Calculations on La6SiC2I6 (space group C2/m, monoclinic) with SevenNet-l3i5+D3(BJ) (machine-learned potential) yield a G_VRH of 12.00 GPa, a Young's modulus (Voigt–Reuss–Hill average) of 31.41 GPa and a Poisson's ratio from the Hill-averaged bulk and shear moduli of 0.309. Calculations on Al5GaNP3As2 (space group Pm) with r2SCAN meta-GGA yield a ΔEf of -0.62 eV atom⁻¹. With r2SCAN meta-GGA, we obtain for ordered Mg1.5Zn2.5Ga (space group C2/c, monoclinic) a volume-normalized absorption cross section of a small nanosphere in water (400–700 nm) of 5.7 μm²/μm³ and a volume-normalized absorption cross section of a small nanosphere in water (700–1350 nm) of 1.5 μm²/μm³. Calculations on holes in YInSe2 (space group R-3m) with r²SCAN + spin-orbit coupling (remark: The undoped crystal's own electrons and holes change the coefficient by 10 μV/K or more up to 10¹⁸ per cm³ at 900 K, and the second set's often at heavier doping and lower temperature too. Those values hang on the gap, and on giving electrons and holes the same relaxation time. r2SCAN usually makes a gap too narrow. HSE06 gives these bands a gap of 1.15 eV) yield a thermoelectric power (TEP) at 600 K with doping of 1e+18 per cubic centimetre of 410 μV K⁻¹, a thermoelectric power (TEP) at 600 K with doping of 1e+19 per cubic centimetre of 220 μV K⁻¹ and a thermoelectric power (TEP) at 600 K with doping of 1e+20 per cubic centimetre of 77 μV K⁻¹. With r2SCAN meta-GGA, we obtain for BiMg3Sc4 (space group C2/m, monoclinic) a plasma frequency of 2.69 eV, a root-mean-square Fermi velocity of 2.86 ×10⁵ m/s, a λ × ρ0 of 21.7 ×10⁻¹⁶ Ω m², a minimum unscreened plasma frequency of 2.09 eV, a maximum plasma frequency of 3.37 eV and a ρλ along the most favorable axis of 14.7 ×10⁻¹⁶ Ω m². With optB86b-vdW, we obtain for Zn3STe2 (space group Cc, monoclinic) (remark: doubtful: it includes the strain energy of another functional's geometry) a ΔEf of -0.55 eV atom⁻¹. With HSE06 + spin-orbit coupling, we obtain for conduction electrons in sodalite-type strontium sulfoaluminate (space group I-43m, cubic) a highest power factor normalised by the relaxation time at room temperature of 3.0 ×10¹⁰ W/(m K² s), a highest power factor normalised by the relaxation time at 600 K of 8.2 ×10¹⁰ W/(m K² s) and a highest power factor normalised by the relaxation time at 900 K of 15 ×10¹⁰ W/(m K² s). With OFR2, we obtain for NiIrW6 (space group Pm-3, cubic) a ΔEf of 0.08 eV atom⁻¹. With HSE06 hybrid DFT, we obtain for a substitutional Ag impurity at the Pt site (next to 4 Al and 8 Pt) in AlPt6Sc (space group P4/mmm, tetragonal) (1 in 24) a ΔE_sub of 0.83 eV. Calculations on C14H11NO3S (space group P-1, triclinic) with r²SCAN+rVV10 yield an electron occupation of the 2p subshell per carbon atom of 2.7, a normalized first moment of the occupied C 2p projected density of states about the VBM of -5.01 eV, an electron occupation of the 1s subshell per hydrogen atom of 0.6, a normalized first moment of the occupied H 1s projected density of states about the VBM of -6.18 eV, an electron occupation of the 2p subshell per oxygen atom of 4.7 and a normalized first moment of the occupied O 2p projected density of states about the VBM of -3.89 eV. Calculations on a self-trapped electron in diopside (CaMgSi2O6) (space group C2/c) with r2SCAN meta-GGA (remark: no self-trapped carrier was found) yield a self-trapping energy of 0.00 eV. With r2SCAN meta-GGA, we obtain for SrAg2P4O12 (space group P4/nbm) (at 300 K) a cubic force at classical thermal amplitudes (% of harmonic) of 13, a 4ph percentage of the scattering rate of heat-carrying modes of 12 and a tunnelling contribution as a percentage of thermal conductivity of 21. With r2SCAN meta-GGA, we obtain for CuPtBaGe2 (space group I-4m2, tetragonal) a ρ_calc of 8.325 g/cm^3, a mean NN distance of 2.687 Å, an a-axis length of 4.354 Å, a lattice constant c of 11.39 Å and an average nearest-neighbor distance at the 4-coordinate Cu site of 2.485 Å. Calculations on Pd15VMg4 (space group P4/mmm, tetragonal) with r2SCAN meta-GGA yield a ΔEf of -0.43 eV atom⁻¹. Calculations on InTl2NaCl6 (space group I4/m, tetragonal) with r²SCAN+rVV10 yield a Vzz(Na) of 0.33 ×10²¹ V/m², a ηQ(Na) of 0.00, a magnitude of the Na quadrupole coupling constant of 0.836 MHz, a frequency of the uppermost Na NQR line of 0.418 MHz, a Vzz(Tl) of -6.86 ×10²¹ V/m² and a ηQ(Tl) of 0.00. With r²SCAN with HSE06 band edges, we obtain for a substitutional C impurity at the W site in tungsten trioxide (WO3) (space group P21/c, monoclinic) a transition level ε(2+/2-) measured from the VBM of 1.74 eV and a transition level ε(2+/2-) measured down from the CBM of 1.35 eV. With r²SCAN+rVV10 with HSE06 band edges, we obtain for P63/mmc Hf(0001) on P42/nmc ZrO2(101) (remark: this method failed a lab check: a barrier's change between two metals on one substrate) a Schottky barrier to the conduction band of 1.03 eV and a Schottky barrier to the valence band of 4.66 eV. Calculations on hole transport in B2 AlIr with r²SCAN + spin-orbit coupling (remark: The undoped crystal's own electrons and holes change the coefficient by 10 μV/K or more up to 10²¹ per cm³ at 300 K, up to 10²¹ at 600 K and up to 10²¹ at 900 K, and the second set's often at heavier doping and lower temperature too. Those values, of which some even have their sign reversed, hang on the overlap, and on giving electrons and holes the same relaxation time. HSE06 gives these bands no gap) yield a thermoelectric power (TEP) at 600 K with doping of 1e+18 per cubic centimetre of -6 μV K⁻¹, a thermoelectric power (TEP) at 600 K with doping of 1e+19 per cubic centimetre of -6 μV K⁻¹, a thermoelectric power (TEP) at 600 K with doping of 1e+20 per cubic centimetre of -6 μV K⁻¹ and a thermoelectric power (TEP) at 600 K with doping of 1e+21 per cubic centimetre of -4 μV K⁻¹. Calculations on fcc Al(111)/antifluorite Na2Te(111) with r²SCAN+rVV10 yield a d_min (film–substrate) of 2.94 Å and a dipole potential step across the interface of 1.18 eV. With DFT-LDA, we obtain for Pd5Co (space group P-62m, hexagonal) (+2.25% biaxial strain in the (10-10) plane, other dimensions held) a net magnetic moment μ of 0.64 μB per atom. With r2SCAN meta-GGA, we obtain for Ba3Au2Cu2As4 (space group P-3m1) a lowest zone-centre optic mode frequency (negative when imaginary) of 18.37 cm-1. With r²SCAN+rVV10 with HSE06 band edges, we obtain for the cubic NaCl(100)/rhombohedral RbPrSe2(10-11) heterojunction, coincidence cell 2 (remark: 4f levels left out) an Ev(NaCl) - Ev(RbPrSe2) of -2.67 eV and an Ec(NaCl) - Ec(RbPrSe2) of 1.50 eV. Calculations on R-3m GeSb2Te4(0001) on P63/mmc MoTe2(0001) with r²SCAN+rVV10 with HSE06 band edges yield an Ev(GeSb2Te4) - Ev(MoTe2) of 0.697 eV. Calculations on C7H9BrClNO4 (space group P-1, triclinic) with r²SCAN+rVV10 yield a ΔEf of -0.15 eV atom⁻¹. Calculations on Au2AlBi (space group R-3m) with r2SCAN meta-GGA yield a L* of 88, a CIE 1976 a* coordinate of -3, a CIELAB b* (+ yellow, − blue) of 3 and a CIELAB chroma C* of 4. With HSE06 with spin-orbit coupling, we obtain for LiKSi2O5 (space group P21, monoclinic) a theoretical E_gap of 6.64 eV. With r²SCAN+rVV10, we obtain for AgBa2P (space group R-3m, rhombohedral) an average Bader volume per Ba atom of 30.7 Å3, an average Bader volume per Ag atom of 46.5 Å3 and an average Bader volume per P atom of 43.0 Å3. Calculations on amorphous Te-As-Ge (31 at.% As and 27 at.% Ge, balance Te) with r²SCAN+rVV10 (remark: a learned potential made the glass; this method failed its lab check; its conductivities tend to be low) yield an Allen-Feldman thermal conductivity at 100 K of 0.131 W/(m·K), an Allen-Feldman thermal conductivity at 150 K of 0.137 W/(m·K), an Allen-Feldman thermal conductivity at 200 K of 0.140 W/(m·K), an Allen-Feldman thermal conductivity at 250 K of 0.141 W/(m·K), an Allen-Feldman thermal conductivity at 400 K of 0.143 W/(m·K) and an Allen-Feldman thermal conductivity at 500 K of 0.143 W/(m·K). Calculations on Ir3Re (space group P63/mmc, hexagonal) with r2SCAN meta-GGA yield a Re 5d PDOS at EF (states/eV/Re atom) of 1.24 and an Ir 5d PDOS at EF (states/eV/Ir atom) of 0.67. With HISS, we obtain for scheelite-type HfSiO4 (space group I41/a) a theoretical E_gap of 7.70 eV. In the lab, HfSiO4 (amorphous) shows a band gap of 6.0 eV. Calculations on AlCuScLi (space group F-43m, cubic) with r2SCAN meta-GGA yield a ρ_calc of 3.93 g/cm^3, a formation energy with respect to competing phases of -18 meV per atom, a cohesive energy of the solid of 3.66 eV atom⁻¹ and a DOS(EF) of 0.08 per eV per atom. With r2SCAN meta-GGA, we obtain for Bi2FeZr6 (space group P-62m, hexagonal) a ΔEf of -0.34 eV atom⁻¹.